{"compound": "Ac2NiCoO6", "space_group": "R-3", "method": "r²SCAN+U", "μ0M [T]": 0.29}
{"compound": "Sr3CaO4", "space_group": "Pm-3m", "method": "DFT-r2SCAN", "calculated energy band gap [eV]": 3.8}
{"compound": "Y₂AuO₂", "space_group": "I4/mmm", "method": "DFT-r2SCAN", "spectral extent of optical hyperbolicity [eV]": 1.76, "mean imaginary dielectric constant ε₂ due to interband transitions at wavelengths of 800 to 2500 nm": 2.9}
{"compound": "InZr₃S₆", "space_group": "P2₁/m", "method": "DFT-r2SCAN", "number of electrons in occupied 5s states per In atom": 1.8, "occupied In 5s band center relative to the Fermi level [eV]": -3.65, "number of electrons in occupied 5p states per In atom": 1.0, "number of electrons in occupied 4d states per Zr atom": 2.7, "number of electrons in occupied 3p states per S atom": 4.6, "occupied S 3p band center relative to the Fermi level [eV]": -4.15}
{"compound": "Rb₄GeBr₆", "space_group": "R-3c", "method": "r²SCAN+rVV10", "principal EFG component Vzz at the Ge site [×10²¹ V/m²]": -0.29, "asymmetry parameter of the electric field gradient at Ge": 0.00, "Ge quadrupolar coupling constant CQ (absolute value) [MHz]": 1.38, "max. NQR freq. (Ge) [MHz]": 0.230, "principal EFG component Vzz at the Br site [×10²¹ V/m²]": 14.2, "asymmetry parameter of the electric field gradient at Br": 0.18}
{"compound": "CrPd₄CuGa₂", "space_group": "P4/mmm", "method": "DFT-r2SCAN", "atomic volume [A^3/atom]": 14}
{"compound": "YAu₇Zn₅", "space_group": "Imm2", "method": "DFT-r2SCAN", "color coordinate L*": 87, "colour parameter a*": -1, "CIELAB yellow-blue coordinate b*": 4, "chroma in the CIE L*a*b* colour space": 4}
{"compound": "A15 V₃Ir (210) surface", "space_group": "Pm-3n", "method": "DFT-r2SCAN", "WF [eV]": 4.4}
{"compound": "Ni4Rh", "space_group": "I4/m", "method": "r²SCAN + SOC", "mL(Ni) with spins along the c direction [μ_B]": 0.053, "m_orb(Ni) for M ∥ a [μ_B]": 0.053}
{"compound": "V₃W₂Mo₃", "space_group": "Immm", "method": "DFT-r2SCAN", "real relative permittivity (n² − k²) at 633 nm": -1.5, "imaginary part of the dielectric constant at a wavelength of 633 nm": 27}
{"compound": "K₂BaNb₂O₇", "space_group": "I4/mmm", "method": "DFT-r2SCAN", "E above hull [meV atom⁻¹]": 0.0, "atomization energy per atom [eV atom⁻¹]": 5.92, "ρ [g/cm^3]": 4.81}
{"compound": "Ba₂LaWO₆", "space_group": "C2/m", "method": "r²SCAN+U", "Neel temperature [K]": 26, "mean-field ordering temperature [K]": 63, "Curie–Weiss θ [K]": -64, "spin-wave bandwidth [meV]": 33, "speed of the fastest magnons [km/s]": 23}
{"compound": "Rb₂YbCdAs₂", "space_group": "P-4m2", "method": "r²SCAN+rVV10", "principal EFG component Vzz at the Rb site [×10²¹ V/m²]": -0.95, "asymmetry parameter of the electric field gradient at Rb": 0.25, "Rb quadrupolar coupling constant CQ (absolute value) [MHz]": 3.06, "max. NQR freq. (Rb) [MHz]": 1.55, "principal EFG component Vzz at the Cd site [×10²¹ V/m²]": 4.70, "asymmetry parameter of the electric field gradient at Cd": 0.00}
{"compound": "CdO", "space_group": "Pm-3n", "method": "DFT-r2SCAN", "calculated energy band gap [eV]": 0.6, "measured": "CdO (Fm-3m): optical gap 2.5 eV (direct)"}
{"compound": "Mn₂Fe₃Ge", "space_group": "I4₁/amd", "method": "DFT-r2SCAN", "shear modulus of elasticity [GPa]": 61, "elastic modulus [GPa]": 158}
{"compound": "Ba3AlO", "space_group": "Pm-3m", "method": "r²SCAN+rVV10", "remark": "metallic, and in good metals electrons carry most of the heat", "K/μ": 2.07, "longitudinal sound velocity [km/s]": 3.58, "shear-wave speed cs [km/s]": 1.94, "average speed of sound [km/s]": 2.17, "Debye temperature TD [K]": 203, "glass limit of κ_lat [W m⁻¹ K⁻¹]": 0.41}
{"compound": "PmHBr₂", "space_group": "R3m", "method": "r²SCAN+rVV10", "ab-plane hole mass [m_0]": 1.4, "mh* (∥ c) [m_0]": 1.1}
{"compound": "Im-3m tungsten(110)/P4₂/nmc hafnium oxide (100), fit 2", "method": "r²SCAN+rVV10", "remark": "this method failed a lab check: work of separation", "work of separation [J/m2]": 2.00}
{"compound": "Y₈CP₃S₄", "space_group": "R-3m", "method": "DFT-r2SCAN", "4d-projected local density of states at the Fermi level per eV per yttrium atom": 0.47, "2p-projected local density of states at the Fermi level per eV per carbon atom": 0.082, "3p-projected local density of states at the Fermi level per eV per phosphorus atom": 0.085, "3p-projected local density of states at the Fermi level per eV per sulfur atom": 0.068}
{"compound": "Zn2SnSb2", "space_group": "I4cm", "method": "r²SCAN+rVV10", "real relative permittivity (n² − k²) at 633 nm": 2.4, "imaginary part of the dielectric constant at a wavelength of 633 nm": 36}
{"compound": "CsIO₃", "space_group": "Pmn2₁", "method": "DFT-r2SCAN", "stiffness coefficient c44 [GPa]": 15.8, "stiffness coefficient c55 [GPa]": 11.2, "stiffness coefficient c66 [GPa]": 18.5}
{"compound": "C₂H₇N₇O", "space_group": "P2₁/c", "method": "r²SCAN+rVV10", "H–N nearest-neighbor distance [angstrom]": 1.01, "C–O nearest-neighbor distance [angstrom]": 1.27, "NN N–N separation [angstrom]": 1.29, "C–N nearest-neighbor distance [angstrom]": 1.33}
{"compound": "CaLa₄Si₃O₁₃", "space_group": "P6₃", "system": "at 300 K", "method": "DFT-r2SCAN", "cubic anharmonic force as a percentage of the harmonic force at classical thermal displacements": 14, "four-phonon percentage of the total scattering rate of heat-carrying phonons": 18, "percent of lattice heat conduction due to interband phonon tunneling": 29}
{"compound": "C5H10N2O8Zn", "space_group": "P-1", "method": "r²SCAN+rVV10", "average atomic basin volume of nitrogen from Bader analysis [Å^3]": 12.7, "average atomic basin volume of hydrogen from Bader analysis [Å^3]": 2.2, "average atomic basin volume of zinc from Bader analysis [Å^3]": 8.9, "average atomic basin volume of carbon from Bader analysis [Å^3]": 8.1, "average atomic basin volume of oxygen from Bader analysis [Å^3]": 17.2}
{"compound": "AgIn", "space_group": "R-3m", "method": "DFT-r2SCAN", "atomic volume [A^3/atom]": 21}
{"compound": "D022 TaPt₃", "method": "DFT-r2SCAN", "calculated energy band gap [eV]": 0.0}
{"compound": "La₃Ru₂Ge₃", "space_group": "C2/m", "system": "on the lattice of La3Ru2Sn3", "method": "DFT-PBEsol", "bulk modulus K [GPa]": 40}
{"compound": "YHfSn", "space_group": "P4/nmm", "method": "DFT-r2SCAN", "ρ [g/cm^3]": 8.28, "decomposition energy ΔEd (compound minus competing phases) [meV atom⁻¹]": 17, "atomization energy per atom [eV atom⁻¹]": 5.21, "total density of states (TDOS) at EF [per eV per atom]": 0.57}
{"compound": "amorphous W76Al24", "method": "DFT-r2SCAN", "remark": "a learned potential made the glass; some cells are partly ordered; this method failed its lab check", "κe + κL at 600 K [W m⁻¹ K⁻¹]": 9.29}
{"compound": "Cs₂NbO₄H", "space_group": "Cmc2₁", "method": "DFT-r2SCAN", "b-axis electron effective mass [m_0]": 0.55, "electron mass parallel to the a-axis [m_0]": 0.59, "electron mass parallel to the c-axis [m_0]": 0.59}
{"compound": "NaGaP2Se6", "space_group": "P-31c", "method": "DFT-HSE06", "calculated energy band gap [eV]": 2.0}
{"compound": "ThMgIr₂H₆", "space_group": "R-3m", "system": "Mössbauer signal from 193Ir nuclei", "method": "DFT-r2SCAN", "Ir isomer shift relative to Ir metal [mm/s]": 0.13}